compound & symmetry & method & result \\
\hline
MgHf2O5 & Cmcm, orthorhombic & SevenNet-0 (machine-learned potential) & volume of the conventional unit cell (32 atoms) 432.1 Å³ \\
CaNiSi2 & P63/mmc, hexagonal & SevenNet-0 (machine-learned potential) & cell volume V (8 atoms) 139.8 Å³; volume per atom 17.47 Å³ \\
ZrTaN3 & Pnma & PBEsol & volume of the unit cell (Z = 4) 210.2 Å³; volume per atom 10.51 Å³ \\
elpasolite Cs2NaLaBr6 & Fm-3m & PBEsol & cell volume V 1510 Å³; number of formula units Z 4; volume per atom 37.75 Å³ \\